We ran r2SCAN meta-GGA on MgNiIr2B (P4/mmm, tetragonal) and found that its unit cell volume is 64.55 Å³ and its number of formula units Z is 1.